Calculated properties

Formula & Case & Functional & Percentage of magnetic-ion-derived states at the poorer edge of the DMFT gap Eg, reported as 0 if Eg is zero or set by a wide band [%] \\
\hline
tetrataenite (FeNi) & double counting: fixed, kelvin: 600 & r2SCAN+DMFT at 600 K with a fixed double counting & 0.00 \\